At the r2SCAN+D4 level, Bi2OS2 [Pnma] shows a total magnetic moment of 0.00 μB per formula unit.
At the r2SCAN+D4 level, S2O3Br3Cl [P-1] shows a total magnetic moment of 0.00 μB per formula unit.
According to HSE06, Cu2ZnIn2S5 [Cm] has a total magnetic moment of 0.00 μB per formula unit.
According to r2SCAN+U, Ba12Cr10O25(BO3)2 [P-6m2] (remark: the magnetic order is undecided) has a total magnetic moment of 0.79 μB per formula unit.
According to r2SCAN, KCuTe [P6_3/mmc] has a total magnetic moment of 0.00 μB per formula unit.
At the r2SCAN level, Rb3TlOs2O8 [P-3m1] shows a total magnetic moment of 0.00 μB per formula unit.
According to r2SCAN+rVV10, ReNClF5 [P21/m] has a total magnetic moment of 0.00 μB per formula unit.
According to LDA, SrFeO2Cl [C2/m] (remark: not the ground state) has a total magnetic moment of 4.31 μB per formula unit.
At the r2SCAN+U level, CoRuO4 [Cmmm] shows a total magnetic moment of 0.00 μB per formula unit.
According to PBE, MnGe4Se2Te3 [I4mm] (remark: another spin order may be lower) has a total magnetic moment of 4.94 μB per formula unit.
At the r2SCAN level, Mn2Pd3Pt2 [C2/m] shows a total magnetic moment of 0.00 μB per formula unit.
At the r2SCAN level, Li2ZnCoF7 [Imma] shows a total magnetic moment of 0.00 μB per formula unit.
At the r2SCAN level, actinium(III) oxide [P-3m1] shows a total magnetic moment of 0.00 μB per formula unit.
At the r2SCAN+U+rVV10 level, BiCoGeO5 [Pm] shows a total magnetic moment of 0.00 μB per formula unit.
At the r2SCAN+rVV10 level, Al4BiAs3 [P-43m] shows a total magnetic moment of 0.00 μB per formula unit.
At the r2SCAN level, Ta3Pt4C [P4/nmm] shows a total magnetic moment of 0.00 μB per formula unit.